Calculated properties

monoclinic Al5N3As2 (C2, #5)
functional: HSE06
volume of the conventional unit cell (20 atoms): 284.7 Å³

cubic Na3Pd (Fm-3m, #225)
functional: r2SCAN
volume of the conventional unit cell (16 atoms): 365.0 Å³
volume per atom: 22.81 Å³

monoclinic LiNbN2 (C2/c, #15)
functional: r²SCAN+rVV10
volume of the conventional unit cell: 161.0 Å³
number of formula units Z: 4

monoclinic Al3B3N5As (Cm, #8)
functional: r²SCAN+D3(BJ)
volume of the conventional unit cell (Z = 2): 297.5 Å³

trigonal ordered Sn0.25Ge0.125Si0.625 (P3m1, #156)
functional: PBEsol
volume of the conventional unit cell (16 atoms): 378.1 Å³

orthorhombic Mg4HfPd4Al (Cmmm, #65)
functional: r2SCAN
volume of the conventional unit cell: 338.4 Å³
number of formula units Z: 2
volume per atom: 16.92 Å³

trigonal SbBP2 (P3m1, #156)
functional: PBE+D3(BJ)
volume of the conventional unit cell (Z = 3): 199.3 Å³
volume per atom: 16.60 Å³

monoclinic ScNb2O6 (P2_1, #4)
functional: PBEsol
volume of the conventional unit cell (Z = 2): 211.7 Å³

orthorhombic CrO3 (Ama2, #40)
functional: PBE+D3(BJ)
volume of the conventional unit cell: 233.1 Å³
number of formula units Z: 4

hexagonal LuIr3B2 (P6/mmm, #191)
functional: PBE
volume of the conventional unit cell (Z = 1): 80.28 Å³

wurtzite InSb
functional: PBE
volume of the conventional unit cell (Z = 2): 146.1 Å³

orthorhombic Ni3O4 (Cmmm, #65)
functional: r²SCAN+U
volume of the conventional unit cell (Z = 2): 138.7 Å³
volume per atom: 9.910 Å³

rhombohedral CdZnSn2O6 (R3, #146)
functional: PBEsol
volume of the conventional unit cell (hexagonal axes): 362.8 Å³
number of formula units Z: 3
volume per atom: 12.09 Å³

hexagonal YNbN2 (P6_3/mmc, #194)
functional: r2SCAN
volume of the conventional unit cell (Z = 2): 97.44 Å³

rhombohedral AlSe (R3m, #160)
functional: r²SCAN+rVV10
volume of the conventional unit cell (hexagonal axes, 12 atoms): 299.8 Å³

orthorhombic HfNbNiSi3 (Amm2, #38)
functional: LDA
volume of the conventional unit cell (Z = 2): 177.5 Å³
volume per atom: 14.80 Å³

triclinic SbClF8 (P-1, #2)
functional: r²SCAN+rVV10
volume of the conventional unit cell (20 atoms): 279.6 Å³

Ca2RuAu3O6 (C2/m)
functional: MACE-MPA-0 (machine-learned potential)
volume of the conventional unit cell (Z = 2): 365.2 Å³
volume per atom: 15.21 Å³

cubic TiRuNiAl (F-43m, #216)
functional: LDA
volume of the conventional unit cell: 203.8 Å³
number of formula units Z: 4

orthorhombic BePO2F3 (I2_12_12_1, #24)
functional: PBE
volume of the conventional unit cell (28 atoms): 489.2 Å³

orthorhombic ordered Sn0.5Ge0.5O2 (Cmmm, #65)
functional: LDA
volume of the conventional unit cell (12 atoms): 124.5 Å³
volume per atom: 10.37 Å³

KBeUS4 (P21/m)
functional: r2SCAN
volume of the conventional unit cell (14 atoms): 316.8 Å³
volume per atom: 22.63 Å³

tetragonal Hf3NbCN2 (I4mm, #107)
functional: HSE06
volume of the conventional unit cell (Z = 2): 184.3 Å³

CaAl3 (P63/mmc)
functional: r2SCAN
volume of the conventional unit cell: 487.7 Å³
number of formula units Z: 6

InGa3Se4 (P3m1)
functional: PBE+rVV10L
volume of the conventional unit cell: 212.6 Å³
number of formula units Z: 1

monoclinic Co2NiPtCu6 (Pm, #6)
functional: N12
volume of the conventional unit cell: 116.5 Å³
number of atoms in the cell: 10

tetragonal VNi2Al (P4/mmm, #123)
functional: r2SCAN
volume of the conventional unit cell: 46.81 Å³
number of formula units Z: 1

monoclinic FrCu2Cl6 (C2/m, #12)
functional: r²SCAN+rVV10
volume of the conventional unit cell: 458.5 Å³
number of atoms in the cell: 18

cubic Ac4FeAl3O12 (Im-3m, #229)
functional: r²SCAN+U
volume of the conventional unit cell (40 atoms): 472.0 Å³

monoclinic SrWN3 (P2_1/c, #14)
functional: r²SCAN+rVV10
volume of the conventional unit cell (20 atoms): 291.8 Å³

monoclinic Au7Sn (C2/m, #12)
functional: r2SCAN
volume of the conventional unit cell: 291.5 Å³
number of formula units Z: 2

α-Bi2Mo3O12
functional: r2SCAN
volume of the conventional unit cell (Z = 4): 960.2 Å³